DFT results

With DFT (r2SCAN), we obtain for Zr5Sb [Cmmm] a reflection dip wavelength λ_dip of 600 nm and a dip reflectance of 50 %.
Calculations on CaLaSn [I4/mmm] with DFT (r2SCAN) yield a reflection dip wavelength λ_dip of 520 nm and a dip reflectance of 44 %.